Calculations on C$_2$SnTi$_3$ MAX phase with r²SCAN yield a conventional cell volume of 159.4 Å³ and a number of formula units Z of 2.

Calculations on Cs2PbBr3I in I4mm with PET-OMAD-S (machine-learned potential) yield a conventional cell volume of 630.3 Å³ and a number of formula units Z of 2.

With GGA-PBEsol, we obtain for orthorhombic BiInSn in Pnma, orthorhombic a conventional cell volume (Z = 4) of 337.3 Å³.

Calculations on rock-salt HfC in Fm-3m with r²SCAN yield a conventional cell volume of 99.51 Å³, a number of atoms in the cell of 8 and a volume per atom of 12.44 Å³.

With EAM (force field), we obtain for orthorhombic Fe$_3$NiPdPt in Pmm2, orthorhombic a conventional cell volume (6 atoms) of 74.74 Å³.

Calculations on V2Se3SH2 in Cm with HSE06+D3 yield a conventional cell volume (32 atoms) of 462.5 Å³.

Calculations on SnGe3Si8 in P3m1 with GGA-PBEsol yield a conventional cell volume (Z = 1) of 261.3 Å³.

With r2SCAN+rVV10, we obtain for tetragonal Mn$_4$SnTe$_2$ in I4/mmm, tetragonal a conventional cell volume of 359.2 Å³ and a number of atoms in the cell of 14.